{"formula": "La2Pt2SbP", "sg": "No. 156", "xc": "DFT-r2SCAN", "average volume of lanthanum atoms by Bader partitioning [Å^3]": 21.3, "average volume of platinum atoms by Bader partitioning [Å^3]": 25.6, "average volume of antimony atoms by Bader partitioning [Å^3]": 25.5, "average volume of phosphorus atoms by Bader partitioning [Å^3]": 21.9}
{"formula": "La3Au3Al", "sg": "No. 12", "xc": "DFT-r2SCAN", "average volume of lanthanum atoms by Bader partitioning [Å^3]": 24.1, "average volume of gold atoms by Bader partitioning [Å^3]": 32.4, "average volume of aluminum atoms by Bader partitioning [Å^3]": 13.0}
{"formula": "Nb2SiC", "sg": "No. 194", "xc": "DFT-r2SCAN", "average volume of niobium atoms by Bader partitioning [Å^3]": 12.8, "average volume of silicon atoms by Bader partitioning [Å^3]": 18.5, "average volume of carbon atoms by Bader partitioning [Å^3]": 11.5}
{"formula": "NaGd(SO4)2·H2O", "sg": "No. 154", "xc": "DFT-r2SCAN", "average volume of sodium atoms by Bader partitioning [Å^3]": 8.7, "average volume of gadolinium atoms by Bader partitioning [Å^3]": 13.8, "average volume of hydrogen atoms by Bader partitioning [Å^3]": 2.2, "average volume of sulfur atoms by Bader partitioning [Å^3]": 3.4, "average volume of oxygen atoms by Bader partitioning [Å^3]": 15.4}
{"formula": "UCo2Ge2", "sg": "I4/mmm", "xc": "DFT-r2SCAN", "average volume of uranium atoms by Bader partitioning [Å^3]": 20.6, "average volume of cobalt atoms by Bader partitioning [Å^3]": 13.2, "average volume of germanium atoms by Bader partitioning [Å^3]": 16.6}
{"formula": "Ti4PdAu", "sg": "No. 123", "xc": "DFT-r2SCAN", "average volume of titanium atoms by Bader partitioning [Å^3]": 13.0, "average volume of palladium atoms by Bader partitioning [Å^3]": 21.6, "average volume of gold atoms by Bader partitioning [Å^3]": 23.5}
{"formula": "Ni3PtCu3", "sg": "No. 176", "xc": "DFT-r2SCAN", "average volume of nickel atoms by Bader partitioning [Å^3]": 10.6, "average volume of platinum atoms by Bader partitioning [Å^3]": 16.8, "average volume of copper atoms by Bader partitioning [Å^3]": 11.1}
{"formula": "Sr6Bi2AsSe", "sg": "No. 14", "xc": "r²SCAN+rVV10", "average volume of strontium atoms by Bader partitioning [Å^3]": 23.9, "average volume of bismuth atoms by Bader partitioning [Å^3]": 69.6, "average volume of arsenic atoms by Bader partitioning [Å^3]": 48.6, "average volume of selenium atoms by Bader partitioning [Å^3]": 44.6}
{"formula": "CaScNi2As2", "sg": "No. 194", "xc": "DFT-r2SCAN", "average volume of calcium atoms by Bader partitioning [Å^3]": 13.8, "average volume of scandium atoms by Bader partitioning [Å^3]": 10.1, "average volume of nickel atoms by Bader partitioning [Å^3]": 15.7, "average volume of arsenic atoms by Bader partitioning [Å^3]": 23.7}
{"formula": "TaNb4V", "sg": "No. 123", "xc": "DFT-r2SCAN", "average volume of tantalum atoms by Bader partitioning [Å^3]": 18.8, "average volume of niobium atoms by Bader partitioning [Å^3]": 17.9, "average volume of vanadium atoms by Bader partitioning [Å^3]": 14.3}
{"formula": "K3IrF7", "sg": "No. 8", "xc": "DFT-r2SCAN", "average volume of potassium atoms by Bader partitioning [Å^3]": 19.7, "average volume of iridium atoms by Bader partitioning [Å^3]": 12.2, "average volume of fluorine atoms by Bader partitioning [Å^3]": 15.4}
{"formula": "ScNb5C6", "sg": "C2/m", "xc": "DFT-r2SCAN", "average volume of scandium atoms by Bader partitioning [Å^3]": 8.5, "average volume of niobium atoms by Bader partitioning [Å^3]": 10.9, "average volume of carbon atoms by Bader partitioning [Å^3]": 12.2}